Simulation summary

Crystal  Symmetry  System  Theory  Remark  Result
cubic Cs2ReCl6  Fm-3m, #225  absolute temperature 300 K  r2SCAN+rVV10  -  lattice heat conductivity 0.86 W/(m·K); phonon thermal conductivity of the isotopically pure crystal 0.88 W/(m·K); lattice thermal conductivity κ_L for 100 nm grains 0.71 W/(m·K); phonon thermal diffusivity 0.65 mm²/s; isochoric volumetric heat capacity 1.34 MJ/(m³ K); specific-heat-weighted anharmonic phonon linewidth in percent of frequency 4.7
Ag5TeO6  C2/m  -  r2SCAN meta-GGA  elastically unstable  C46 19.3 GPa
orthorhombic Sr2MoO4  Immm, #71  -  r2SCAN+U  metallic, and in good metals electrons carry most of the heat  B/G 1.89; longitudinal speed of sound 6.59 km/s; v_t 3.67 km/s; average sound velocity 4.08 km/s; Debye temperature (Θ_D) 501 K; κ_min 1.3 W/(m·K)
hexagonal YScGa6  P-6m2, #187  -  r2SCAN meta-GGA  -  atomic volume 18 Å3/atom
tetragonal Ti4Co5In  P4/mmm, #123  -  r2SCAN meta-GGA  -  electric field gradient V_zz at In -7.95 ×10²¹ V/m²; η_Q(In) 0.00; absolute value of eQV_zz/h at the indium nucleus 148 MHz; maximum indium nuclear quadrupole resonance (NQR) frequency 24.7 MHz
rhombohedral VSiF6(11-20) slab  R-3, #148  outermost layer F, subsurface F and F, from the bulk band edges  HSE06 hybrid DFT  -  valence band maximum below the vacuum level 6.6 eV
orthorhombic CsBa2(N3)5  Pnma, #62  -  r2SCAN meta-GGA  -  E_above_hull 43 meV atom⁻¹; E_coh 4.49 eV per atom; ρ 3.25 g/cc
hexagonal LaCo2(11-20) slab  P6/mmm, #191  slab thickness = 7.8 Å  HISS  doubtful: it includes the strain energy of another functional's geometry  specific surface energy 0.5 J m⁻²